Calculated properties

Task: estimate the r2SCAN+rVV10 shifted to the HSE06 gap result for Mo3Te4Se2 (P-6m2, hexagonal).
Answer: calculated absorption edge offset above Eg 0.75 eV, threshold energy for direct absorption of 10 per micrometer 1.65 eV, absorption coefficient at 589 nm from direct transitions 25 per μm and photovoltaic efficiency limit of a 0.5 μm film from direct optical transitions 11.4 %

Task: estimate the r2SCAN+rVV10 shifted to the HSE06 gap result for cesium niobium sulfide (CsNbS6) (Cc, monoclinic).
Answer: calculated absorption edge offset above Eg 0.08 eV, threshold energy for direct absorption of 10 per micrometer 2.96 eV, absorption coefficient at 589 nm from direct transitions 0.00 per μm and photovoltaic efficiency limit of a 0.5 μm film from direct optical transitions 7.6 %